| Formula | Symmetry | Case | Functional | Remark | Result |
|---|---|---|---|---|---|
| Pb(SeH)I | P6₃mc | - | r2SCAN+rVV10 | - | energy separation ΔE to the next valence band 0.00 eV |
| Sc₂O₂Se | P3̄m1 | - | DFT-HSE06 | - | formation energy from the elements -3.16 eV/atom |
| SrNi(SeO₄)₂ | R3̄ | - | r2SCAN+U | - | m_h* (ab plane) 3.1 m_0; c-axis hole effective mass 16 m_0 |
| Tl3NbBr2F6 | P-3m1 | - | DFT-HSE06 | - | calculated bandgap energy 2.57 eV |
| amorphous Si–Al–O–N (19.2 at.% Si, 18.5 at.% Al, 54.9 at.% O and 7.5 at.% N) | - | - | r2SCAN+rVV10 | a learned potential made the glass | mean Born effective charge of aluminum 2.73 e; mean Born effective charge of nitrogen -2.03 e; mean Born effective charge of oxygen -1.75 e; mean Born effective charge of silicon 3.17 e |
| LiZn₂InO₄ | I4̄2m | - | DFT-PBEsol | - | bulk modulus B 103 GPa |
| Ti₆AgAl | P6̄m2 | - | DFT-PBEsol | - | bulk modulus B 123 GPa |
| BaCu₃InS₄ | Ama2 | - | DFT-r2SCAN | - | 5p-projected electron count per In site in the occupied bands 1.6; 3p-projected electron count per S site in the occupied bands 5.0; centroid of the occupied S 3p PDOS (E_VBM = 0) -3.70 eV |
| BaAg₂SiTe₂Se₂ | C2 | - | r2SCAN+rVV10 | - | 4d-projected electron count per Ag site in the occupied bands 9.9; centroid of the occupied Ag 4d PDOS (E_VBM = 0) -4.54 eV; 5p-projected electron count per Ba site in the occupied bands 6.0; centroid of the occupied Ba 5p PDOS (E_VBM = 0) -13.98 eV; 3p-projected electron count per Si site in the occupied bands 2.4; 5s-projected electron count per Te site in the occupied bands 1.8 |
| NiZn₃ | I4/mmm | with the lattice vectors of NiAu₃ | WC | - | total magnetic moment per atom 0.00 μ_B/atom |
| α-CrPO4-type SrCo₂Fe(PO₄)₃ | - | - | r2SCAN+U | without LO-TO splitting | maximum zone-center phonon frequency (no LO-TO splitting) 1106 cm-1 |
| Pb5Se2S2Te | Immm | - | DFT-HSE06 | - | formation energy from the elements -0.53 eV/atom |